BaRhPt2Ga4 (R-3m), (10-10) surface, 6.1 Å film by BEEF-vdW (remark: doubtful: it includes the strain energy of another functional's geometry) => surface energy γ 1.01 J/m^2
Ga2Al intermetallic (P4/mmm, #123), (0 0 1) facet, 12.2 Å film by HSE06 (remark: doubtful: it includes the strain energy of another functional's geometry) => surface energy γ 0.42 J/m^2